{"compound": "GaZr4C3", "space_group": "P6_3/mmc, #194", "method": "r2SCAN meta-GGA", "percent change of axes for 1 percent of volume (a)": 0.30, "percent change of axes for 1 percent of volume (c)": 0.40}